DFT results

| Crystal | Space group | System | Method | Remark | Result |
|---|---|---|---|---|---|
| CoPt₃Ni₄ | No. 44 | +1% biaxial strain in the (100) plane | DFT-r2SCAN | - | magnetization M 0.81 μB per atom |
| BiCuS | No. 1 | - | r2SCAN + spin-orbit coupling | The undoped crystal's own electrons and holes change the coefficient by 10 μV/K or more up to 10²¹ per cm³ at 300 K, up to 10²¹ at 600 K and up to 10²¹ at 900 K, and the second set's often at heavier doping and lower temperature too. Those values, of which some even have their sign reversed, hang on the overlap, and on giving electrons and holes the same relaxation time. r2SCAN can close a real gap. HSE06 gives these bands no gap | electrical conductivity divided by relaxation time (undoped, third-best conducting axis, 300 K) 25 ×10¹⁸ per Ω m s; electrical conductivity divided by relaxation time (undoped, third-best conducting axis, 600 K) 27 ×10¹⁸ per Ω m s; electrical conductivity divided by relaxation time (undoped, third-best conducting axis, 900 K) 27 ×10¹⁸ per Ω m s |